First-principles data

* crystalline MoZr on amorphous ZrO2 with 4.5 O/nm² between them: r²SCAN with HSE06 band edges (remark: a learned potential made the glass; doubtful) hole barrier 4.151 eV